Q: What does SCAN give for Ta2CrRu (P4/mmm)?
A: The cell volume V is 59.53 Å³ and the number of formula units Z is 1.

Task: estimate the PBE+D3 result for MgZnSn2O6 (R3).
Answer: cell volume V (hexagonal axes) 355.2 Å³ and number of formula units Z 3

Q: What does rev-vdW-DF2 give for Ge6TeSe5 (Cm)?
A: The cell volume V is 598.4 Å³ and the number of atoms in the cell is 24.

Task: estimate the DFT (LDA) result for MgCuO2 (R3m).
Answer: cell volume V (hexagonal axes, 12 atoms) 135.4 Å³

Q: What does r2SCAN+rVV10 give for Na2HfPtSb2 (P-4m2)?
A: The cell volume V is 143.9 Å³ and the number of formula units Z is 1.

Task: estimate the hybrid DFT (HSE06) result for TbMoO4Cl (C2/m).
Answer: cell volume V 488.9 Å³ and number of formula units Z 4

Task: estimate the DFT (r2SCAN) result for ScNiRhAl (F-43m).
Answer: cell volume V 228.5 Å³ and number of formula units Z 4

Task: estimate the DFT (r2SCAN) result for Sn2BiSbSe5 (Cm).
Answer: cell volume V 530.3 Å³, number of atoms in the cell 18 and volume per atom 29.46 Å³

Task: estimate the r2SCAN+rVV10 result for ordered Cs0.5K0.5Cl (P4/mmm).
Answer: cell volume V (4 atoms) 120.2 Å³ and volume per atom 30.06 Å³

Task: estimate the DFT (r2SCAN) result for MnPd3Au6 (P-1).
Answer: cell volume V (Z = 2) 329.4 Å³

Q: What does PET-MAD-S 1.6 (machine-learned potential) give for La2Ag4LiMg (P4/mmm)?
A: The cell volume V (8 atoms) is 187.9 Å³.

Q: What does DFT (r2SCAN) give for FeCo7 (Fm-3m)?
A: The cell volume V (Z = 4) is 350.7 Å³.

Task: estimate the PBEsol+D3(BJ) result for Cu2SnBr6 (R-3).
Answer: cell volume V (hexagonal axes) 669.2 Å³ and number of formula units Z 3

Q: What does vdW-DF3-opt1 give for TiMo2S2Se4 (P3m1)?
A: The cell volume V (9 atoms) is 182.0 Å³.

Q: What does hybrid DFT (HSE06) give for CsSn3As3 (Pnma)?
A: The cell volume V is 930.2 Å³ and the number of formula units Z is 4.

Task: estimate the SevenNet-l3i5 (machine-learned potential) result for LaAuGe (P63mc).
Answer: cell volume V 145.2 Å³ and number of formula units Z 2

Q: What does DFT (PBEsol) give for Sr2Au2Ge3 (Cmcm)?
A: The cell volume V is 625.5 Å³, the number of atoms in the cell is 28 and the volume per atom is 22.34 Å³.

Task: estimate the DFT (r2SCAN) result for Cd2ZrO4 (Imma).
Answer: cell volume V 400.0 Å³, number of atoms in the cell 28 and volume per atom 14.29 Å³

Q: What does hybrid DFT (HSE06) give for barium metatantalate (C2/m)?
A: The cell volume V is 282.8 Å³ and the number of atoms in the cell is 18.

Task: estimate the DFT (PBEsol) result for Hf2Si2PI (P4mm).
Answer: cell volume V (Z = 1) 112.2 Å³ and volume per atom 18.71 Å³

Task: estimate the hybrid DFT (HSE06) result for Al2SnTe (I-42d).
Answer: cell volume V (Z = 4) 484.8 Å³

Q: What does DFT (r2SCAN) give for PuGe3 (P4/mmm)?
A: The cell volume V is 75.86 Å³ and the number of atoms in the cell is 4.

Q: What does MACE-MPA-0 (machine-learned potential) give for Mg2Cd2HgSe5 (Imm2)?
A: The cell volume V is 582.2 Å³, the number of formula units Z is 2 and the volume per atom is 29.11 Å³.

Q: What does hybrid DFT (HSE06) give for YCuSnS3 (P21/m)?
A: The cell volume V is 265.4 Å³ and the number of formula units Z is 2.